{"formula": "Y2Pd6P", "sg": "Fm-3m", "xc": "r2SCAN", "mean atoms-in-molecules (AIM) charge on Y [e]": 1.83, "mean atoms-in-molecules (AIM) charge on Pd [e]": -0.60, "mean atoms-in-molecules (AIM) charge on P [e]": -0.04}
{"formula": "RbCdAsTe3", "sg": "Pmn21", "xc": "HSE06", "calculated bandgap [eV]": 1.94}
{"formula": "PdC6N2H18Cl2", "sg": "C2/m", "xc": "r2SCAN+rVV10", "carbon 2p occupation number per atom": 3.1, "barycentre of the filled part of the C 2p band referenced to the valence band edge E_v [eV]": -4.76, "chlorine 3p occupation number per atom": 5.5, "barycentre of the filled part of the Cl 3p band referenced to the valence band edge E_v [eV]": -2.07}
{"formula": "ordered Ga0.5Al0.5F3", "sg": "R-3", "xc": "r2SCAN", "conduction-band density-of-states effective mass [mₑ]": 0.58, "effective density of states for electrons at T = 300 K [per cm³]": 1.1e+19, "valence-band hole effective mass [mₑ]": 7.7, "DOS effective mass m*_DOS (holes) [mₑ]": 16, "N_v at 300 K [per cm³]": 1.6e+21, "energy offset between the first and second valence bands [eV]": 0.00}
{"formula": "NaTlSn2F6", "sg": "R3", "xc": "r2SCAN+rVV10", "heat of formation [eV atom⁻¹]": -2.43}
{"formula": "Zn2Sn5Te8", "sg": "R-3m", "xc": "r2SCAN", "net magnetization [μB per atom]": 0.00}
{"formula": "FeInF6", "sg": "R-3", "xc": "PBEsol", "remark": "not the ground state; doubtful: two programs disagree under PBEsol", "cell volume per atom [Å³/atom]": 14.1}
{"formula": "GaAl4B3As8", "sg": "Cm", "xc": "r2SCAN", "conduction-band effective mass [mₑ]": 0.16}
{"formula": "CuAuTe4", "sg": "P2/c", "xc": "r2SCAN+rVV10", "remark": "metallic, and in good metals electrons carry most of the heat", "ratio of bulk modulus to shear modulus": 1.55, "longitudinal sound velocity [km s⁻¹]": 3.07, "transverse acoustic velocity [km s⁻¹]": 1.81, "average sound speed v_avg [km s⁻¹]": 2.00, "Debye characteristic temperature [K]": 199, "κ_L,min [W/(m K)]": 0.42}
{"formula": "C12H19Cl3N2O", "sg": "P1", "xc": "r2SCAN+rVV10", "hole effective mass at 11° from the b axis [mₑ]": 4.8, "m_h at 8° to [100] [mₑ]": 12}
{"formula": "Ge2SiSe6", "sg": "C2/c", "xc": "r2SCAN+rVV10", "mean atoms-in-molecules (AIM) charge on Ge [e]": 1.02, "mean atoms-in-molecules (AIM) charge on Si [e]": 2.18, "mean atoms-in-molecules (AIM) charge on Se [e]": -0.70}
{"formula": "Ba2Sr3In5Sn", "sg": "P-6m2", "case": "neutral tin on the indium site (SnIn) (10-fold site), supercell size: 33 atoms, reference: pure elements", "xc": "r2SCAN+SOC", "remark": "doubtful: it includes the strain energy of another functional's geometry", "defect formation enthalpy ΔH_f [eV]": -0.20}